First-principles data

r2SCAN with HSE06 band edges run on ordered In0.125Ga0.875N [Cm], N on the In site finished: transition level above valence band (+2/+1) = 0.62 eV, transition level below conduction band (+2/+1) = 2.07 eV, transition level above valence band (+1/0) = 1.90 eV, transition level below conduction band (+1/0) = 0.79 eV
r²SCAN run on SrRuAl4 [Pmma] (remark: metallic, and in good metals electrons carry most of the heat) finished: bulk over shear modulus = 1.42, longitudinal sound speed = 5.35 km/s, transverse sound speed = 3.22 km/s, mean sound speed = 3.56 km/s, Debye temperature = 390 K, minimum lattice thermal conductivity = 0.89 W/(m K)
r²SCAN run on MgNb2Ir2 [P4/mbm] finished: states at Fermi level with spin-orbit coupling = 0.60 per eV per atom, cohesive energy with spin-orbit coupling = 5.90 eV/atom
r2SCAN+rVV10 run on InSb2P3S12 [I-4] finished: density = 3.06 g/cm³, energy above competing phases = 79 meV/atom, cohesive energy = 3.40 eV/atom
r²SCAN run on ScOF [R-3m] finished: bulk modulus = 166 GPa
DD-RSH-CAM run on NaAlSiO4 [Pca21], V on Al's site, site 4a at 0.22 0.55 -0.0 finished: transition level above valence band (+2/+1) = 1.89 eV, transition level below conduction band (+2/+1) = 7.78 eV, transition level above valence band (+1/0) = 3.84 eV, transition level below conduction band (+1/0) = 5.83 eV, transition level above valence band (0/-1) = 7.75 eV, transition level below conduction band (0/-1) = 1.92 eV
r²SCAN run on Sr10MgRu4O20 [I4/m], at 300 K finished: frequency below which heat is carried (50%) = 60 cm-1, frequency below which heat is carried (90%) = 183 cm-1
r²SCAN run on Ti4ON [I41md] finished: plasma frequency = 3.69 eV, rms Fermi velocity = 3.83 ×10⁵ m/s, resistivity times mean free path = 14.2 ×10⁻¹⁶ Ω m², lowest plasma frequency = 2.90 eV, highest plasma frequency = 4.90 eV, resistivity times mean free path along best axis = 8.13 ×10⁻¹⁶ Ω m²
r2SCAN with HSE06 band edges run on BaCaGa4O8 [Imm2], Mg replacing Ga finished: emission width at 300 K (electron capture at charge 0) = 0.75 eV
r²SCAN run on RbGaI3 [P21/c] finished: shear modulus = 3 GPa, Young's modulus = 8 GPa
r2SCAN+U run on LiCaMoF6 [P42nm] finished: net moment = 0.33 μB/atom
r2SCAN+U run on Mn4CrO8 [C2/m] finished: gap slope with pressure = -57.4 meV/GPa, calculated gap slope with log volume = 5.08 eV, calculated least direct gap slope with log volume = 4.71 eV, log moment slope with log volume = 0.17, hydrostatic bulk modulus = 88.4 GPa
r2SCAN with HSE06 band edges run on Zn4V2O9 [P21], vanadium self-interstitial (remark: further charges may be stable) finished: transition level above valence band (+2/+1) = 2.62 eV, transition level below conduction band (+2/+1) = 1.38 eV
r²SCAN run on ScGe [Cmcm] finished: density = 5.12 g/cm³, energy above competing phases = -41 meV/atom, cohesive energy = 4.85 eV/atom, states at Fermi level = 0.47 per eV per atom
r2SCAN+SOC run on CaRuC [P4/nmm] finished: energy of formation = 0.01 eV/atom
r2SCAN+rVV10 run on Y3Sb2As [I4/mmm] finished: mean Bader basin volume (Y) = 16.4 Å³, mean Bader basin volume (Sb) = 40.7 Å³, mean Bader basin volume (As) = 36.5 Å³